Compound; Symmetry; Theory; Remark; Result
Sr3MnO5; P4/nmm; r²SCAN+U; -; "D_calc 5.29 g cm⁻³; ΔE vs. competing phases 5 meV atom⁻¹"
Fe₃Ge; P6₃/mmc; r2SCAN; -; "D_calc 8.12 g cm⁻³; ΔE vs. competing phases 11 meV atom⁻¹; cohesion energy 4.53 eV per atom; Fermi-level density of states 0.39 per eV per atom"
TiSn; I4/mmm; PBEsol; -; "D_calc 6.574 g cm⁻³; mean distance to the closest neighbouring atom 2.812 angstrom; lattice parameter along the a axis 3.338 angstrom; c-axis lattice parameter 15.11 angstrom; average distance from the Ti site to its 13 nearest neighbors 2.992 angstrom"
Ni2BeGa; P4/mmm; r2SCAN; -; "D_calc 7.89 g cm⁻³; ΔE vs. competing phases 54 meV atom⁻¹; cohesion energy 4.35 eV per atom; Fermi-level density of states 0.42 per eV per atom"
Pt₄CuAl; C2/m; r2SCAN; -; "D_calc 16.77 g cm⁻³; ΔE vs. competing phases 59 meV atom⁻¹; cohesion energy 5.53 eV per atom; Fermi-level density of states 0.58 per eV per atom"
CaZn₄O₅; P3m1; r2SCAN; -; "D_calc 4.93 g cm⁻³; ΔE vs. competing phases 98 meV atom⁻¹; cohesion energy 4.05 eV per atom"
a-Si-Ge-Nb-Ga-O (cation ratio Si:Ge:Nb:Ga = 55:19:15:11); -; r²SCAN+rVV10; a learned potential made the glass; material density 3.01 g cm⁻³
CrGe3; Pmma; r2SCAN; -; "D_calc 5.39 g cm⁻³; ΔE vs. competing phases 97 meV atom⁻¹; cohesion energy 3.69 eV per atom; Fermi-level density of states 0.06 per eV per atom"
a-Hf-Al-Zr-O (cation ratio Hf:Al:Zr = 48:40:12); -; r²SCAN+rVV10; a learned potential made the glass; material density 7.00 g cm⁻³
Ti₄H₅; P4̄2m; r2SCAN; -; "D_calc 4.03 g cm⁻³; ΔE vs. competing phases 10 meV atom⁻¹; cohesion energy 3.83 eV per atom; Fermi-level density of states 0.51 per eV per atom"
CoNi₈; I4/mmm; r2SCAN; -; "D_calc 9.27 g cm⁻³; ΔE vs. competing phases -1 meV atom⁻¹; cohesion energy 4.67 eV per atom; Fermi-level density of states 0.82 per eV per atom"
amorphous arsenic-tellurium-selenium (26 at.% As, 28 at.% Te and 46 at.% Se); -; r²SCAN+rVV10; a learned potential made the glass; material density 4.86 g cm⁻³
ZrMn₂Al₁₀; Cmcm; r2SCAN; -; D_calc 3.89 g cm⁻³
K₃Cu₃P₂; R3̄m; r²SCAN+rVV10; -; "D_calc 3.40 g cm⁻³; ΔE vs. competing phases -40 meV atom⁻¹; cohesion energy 3.18 eV per atom"
TaNi₂Al₅; I4/mmm; r2SCAN; -; "D_calc 6.55 g cm⁻³; ΔE vs. competing phases 48 meV atom⁻¹; cohesion energy 4.90 eV per atom; Fermi-level density of states 0.29 per eV per atom"
CuSn₂Sb₃; Cc; r²SCAN+rVV10; -; "D_calc 5.90 g cm⁻³; ΔE vs. competing phases 39 meV atom⁻¹; cohesion energy 3.21 eV per atom; Fermi-level density of states 0.05 per eV per atom"
a-Si-Ca-O (cation ratio Si:Ca = 67:33); -; r²SCAN+rVV10; a learned potential made the glass; "material density 2.645 g cm⁻³; Young's modulus of elasticity 72.314 GPa; ⟨CN_cation⟩ 4.625; mean bond length 1.939 angstrom; formation energy E_f -3.127 eV per atom"
amorphous Ti73Ta14Zn13 oxide; -; r²SCAN+rVV10; a learned potential made the glass; "material density 4.832 g cm⁻³; Young's modulus of elasticity 120.651 GPa; ⟨CN_cation⟩ 5.562; mean bond length 1.956 angstrom; formation energy E_f -3.096 eV per atom"
PbHfCl₆; P4₂/m; r²SCAN+rVV10; -; "D_calc 4.43 g cm⁻³; ΔE vs. competing phases -10 meV atom⁻¹; cohesion energy 4.11 eV per atom"
NaHg₂InS₄; I4̄2m; r2SCAN; -; "D_calc 5.27 g cm⁻³; ΔE vs. competing phases 47 meV atom⁻¹; cohesion energy 2.64 eV per atom"
CuAu₄Zn₂Ge; R3̄m; r2SCAN; -; D_calc 13.6 g cm⁻³
AgFeO₄; P1̄; r²SCAN+U; -; D_calc 5.32 g cm⁻³
amorphous germanium-antimony-tellurium-sulfur (38 at.% Ge, 30 at.% Sb, 6 at.% Te and 26 at.% S); -; r²SCAN+rVV10; a learned potential made the glass; "material density 4.936 g cm⁻³; Young's modulus of elasticity 37.390 GPa; CN_avg 3.107; mean bond length 2.574 angstrom; formation energy E_f -0.009 eV per atom"
Tc8Rh; I4/mmm; r2SCAN; -; "D_calc 11.52 g cm⁻³; ΔE vs. competing phases 111 meV atom⁻¹; cohesion energy 6.14 eV per atom; Fermi-level density of states 1.11 per eV per atom"